{"compound": "In3Zr3TiS8", "space_group": "R-3m", "method": "r2SCAN meta-GGA", "theoretical band gap [eV]": 0.00}
{"compound": "C14H14CuN4O8", "space_group": "P-1, #2", "method": "HSE06 hybrid DFT", "theoretical band gap [eV]": 4.08}
{"compound": "InSbSe3", "space_group": "Cc, #9", "method": "DFT-LDA", "theoretical band gap [eV]": 0.62, "experiment": "InSbSe3 (α, orthorhombic): band gap 1.1 eV"}
{"compound": "Zr2VSi", "space_group": "P4/n, #85", "method": "r2SCAN meta-GGA", "theoretical band gap [eV]": 0.00}
{"compound": "C49H26", "space_group": "P1, #1", "method": "HSE06 hybrid DFT", "theoretical band gap [eV]": 2.04}
{"compound": "Ta2Ni3Se8", "space_group": "Pbam", "method": "HSE06 hybrid DFT", "theoretical band gap [eV]": 0.85}
{"compound": "Na3MoO4Cl", "space_group": "P4/nmm, #129", "system": "based on the r2SCAN crystal structure", "method": "LAK", "theoretical band gap [eV]": 4.85}
{"compound": "CdSn4Se5", "space_group": "I4/m, #87", "system": "-1.5% (001) biaxial strain", "method": "DFT-LDA", "theoretical band gap [eV]": 0.00}
{"compound": "BaPb3S4", "space_group": "Cmmm, #65", "method": "r²SCAN+rVV10", "theoretical band gap [eV]": 1.11}
{"compound": "KSrYCl6", "space_group": "P-31c", "method": "HSE06 hybrid DFT", "theoretical band gap [eV]": 6.67}
{"compound": "P-phase sodium niobate", "system": "based on the r2SCAN crystal structure", "method": "HSE06 with spin-orbit coupling", "theoretical band gap [eV]": 3.85, "experiment": "band gap 3.4 eV (photoconductivity)"}
{"compound": "PbPtF6", "space_group": "R-3m, #166", "method": "HSE06 hybrid DFT", "theoretical band gap [eV]": 3.85}